First-principles data

| Compound | Space group | Case | Method | Result |
|---|---|---|---|---|
| NaLiS | P4/nmm | temperature: 300, carriers: holes, doping: 19 | r2SCAN | AMSET hole mobility along the second-best axis at room temperature 7 cm² V⁻¹ s⁻¹; Fröhlich scattering fraction for holes in the impurity-free crystal at room temperature 96 %; μp from AMSET at room temperature and 10¹⁹ holes/cm³ 7 cm² V⁻¹ s⁻¹; p-type conductivity at p = 10¹⁹ cm⁻³ and 300 K (AMSET) 11 S/cm; peak p-type ZT at room temperature with an assumed lattice thermal conductivity 0.45; valence-band deformation potential 2.6 eV |
| CuAlSeS | I2_12_12_1 | temperature: 300, bands: hse06, carriers: holes, doping: 19 | AMSET (r2SCAN's bands fitted to HSE06's, with spin-orbit coupling) | AMSET hole mobility along the second-best axis at room temperature 45 cm² V⁻¹ s⁻¹; Fröhlich scattering fraction for holes in the impurity-free crystal at room temperature 96 %; inverse hole lifetime due to polar phonons in the impurity-free crystal at room temperature 31.1 per ps; thermoelectric power from AMSET for 10¹⁹ holes/cm³ at room temperature 329 uV/K |